Computed values

| Crystal | Space group | Method | Result |
|---|---|---|---|
| ZrTaMo2 | Fm-3m | PET-OMAD-S (machine-learned potential) | lowest optical phonon at the zone centre (negative if imaginary) 139.5 cm⁻¹; mean linear thermal expansion coefficient at 300 K 7.858 10⁻⁶/K; mean Grüneisen parameter at 300 K 1.752; heat capacity at constant pressure at 300 K 96.68 J/(mol K); entropy at 298.15 K 143.32 J/(mol K) |
| PdNi2P | Cmcm | PBEsol+DMFT | electronic heat capacity coefficient γ 5.128 mJ/(mol K²) |
| CuNi4O5 | Cmcm | harmonic phonons (r²SCAN+U, with PBEsol+U's Born charges) | vibrational entropy at 298 K by r2SCAN+U 190 J/(mol K); harmonic heat capacity at 298 K by r2SCAN+U 201 J/(mol K); lowest phonon among the waves that double the cell (negative if imaginary) by r2SCAN+U 12 cm⁻¹; ratio of the lowest phonon gap's upper edge to its lower (1 if there is no gap) by r2SCAN+U 1; highest phonon at Γ without the LO shift by r2SCAN+U 580 cm⁻¹; most imaginary phonon (negative, or 0 if there is none) by r2SCAN+U 0 cm⁻¹ |
| AgZn with Pt on 4 of 10 Ag sites | - | DFT (r2SCAN) | volume change on forming from the elements -2.45 %; heat of formation -0.2790 eV/atom; energy above competing phases 0.0248 eV/atom |